Calculated properties

When zinc-blende SiC is calculated with DFT (r2SCAN), the volume of the unit cell (8 atoms) is 83.20 Å³.